DFT results

crystal; space group; case; theory; result
UTcC2; Pnma; (001) slab, C termination above U; DFT (r2SCAN); electron work function 4.1 eV
CoOs2F12; P-1; -; r²SCAN+U+rVV10 shifted to the HSE06 gap; "static refractive index n(0) 1.71; clamped-ion dielectric permittivity ε(∞) 2.92; refractive index at 589 nm 1.74; Δn (long-wavelength limit) 0.024; birefringence value (Δn) at λ = 589 nm 0.027; ν_d 29"
Ni6InSb; P-6m2; neutral In_{Ni} (site 2 of 2), relative to the pure elements, supercell of 24 atoms; PET-OMat-S (machine-learned potential); formation energy 1.1 eV
Sr2Al; C2/m; -; DFT (r2SCAN); "shear modulus G 11.6 GPa; Young's modulus 29.0 GPa; ν 0.25; ρ_calc 2.65 g cm⁻³; inverse volume compressibility 18.9 GPa; universal anisotropy index (5G_V/G_R + K_V/K_R − 6) 1.0"
Zr3In3Al2; P-62m; -; DFT (r2SCAN); "optical absorption per unit volume of a small spherical particle in water between 400 and 700 nm 12 μm²/μm³; optical absorption per unit volume of a small spherical particle in water between 700 and 1350 nm 4.4 μm²/μm³"
C4H10N3O5P; P-1; -; r²SCAN+SOC; "hole-band spin splitting 0.00 meV; valence-band spin-splitting strength α_v 0.00 eV Å; spin-orbit-induced spin splitting in the conduction band 0.00 meV; spin-splitting coefficient α for conduction electrons 0.00 eV Å"
HfNbSb; Pmmn; 121Sb Mössbauer spectrum; DFT (r2SCAN); "δ_IS (Sb, rel. to InSb) 2.68 mm/s; Sb quadrupole coupling constant -1.88 mm/s; V_zz(Sb) 4.29 ×10²¹ V/m²; η of the EFG at Sb 0.47"
ordered CdS0.75Te0.25; P3m1; -; Stillinger-Weber (force field); lowest optical-branch frequency at the BZ center (negative for an imaginary mode) 49.64 cm⁻¹
stannite-type Cu2CoSiS4; -; (101) slab, half a layer of Co termination above S; DFT (r2SCAN); μ_loc (topmost Co atoms) 2.02 Bohr magnetons
α-lithia; -; Zn_{Li}, under the most favorable growth conditions for the defect; r²SCAN with HSE06 band edges; "formation energy (charge +1, Fermi level at VBM) -2.20 eV; formation energy (charge 0, Fermi level at VBM) 3.36 eV; formation energy (charge -1, Fermi level at VBM) 9.29 eV; formation energy (charge -2, Fermi level at VBM) 16.41 eV"
Nb2NiAs; P2_1/m; -; PET-OMat-S (machine-learned potential); enthalpy of formation -0.4 eV atom⁻¹
CsCrH2F6; C2/c; -; r²SCAN+U+rVV10; "formation energy relative to the convex hull 41 meV atom⁻¹; ρ_calc 3.65 g cm⁻³"